{"formula": "amorphous In61Zn39 oxide", "xc": "r²SCAN+rVV10", "remark": "a learned potential made the glass", "S_vib(300 K) [k_B per atom]": 2.77, "zero-point energy (ZPE) [meV/atom]": 58.5}
{"formula": "Mn5Al intermetallic", "sg": "Cmmm", "xc": "DFT (r2SCAN)", "energy above the convex hull [meV/atom]": 17, "cohesive energy of the solid [eV per atom]": 3.40, "electronic density of states at the Fermi level N(E_F) [per eV per atom]": 0.59, "bare Sommerfeld coefficient [mJ/(mol K²)]": 8.40, "crystallographic density D_x [g/cm³]": 5.68}
{"formula": "AgF2O2Ta", "sg": "P21/m", "xc": "DFT (r2SCAN)", "50 K vibrational entropy [J/(mol K)]": 24.6, "100 K vibrational entropy [J/(mol K)]": 61.2, "200 K vibrational entropy [J/(mol K)]": 122.4, "298 K vibrational entropy [J/(mol K)]": 168.6, "600 K vibrational entropy [J/(mol K)]": 261.6, "1000 K vibrational entropy [J/(mol K)]": 334.8}
{"formula": "Sr3YTe4 (strontium yttrium telluride)", "sg": "Cmmm", "xc": "r²SCAN+rVV10", "energy above the convex hull [meV/atom]": 39, "cohesive energy of the solid [eV per atom]": 4.41, "electronic density of states at the Fermi level N(E_F) [per eV per atom]": 0.30, "bare Sommerfeld coefficient [mJ/(mol K²)]": 5.60, "crystallographic density D_x [g/cm³]": 5.21, "energy of formation including the spin-orbit interaction [eV per atom]": -1.877}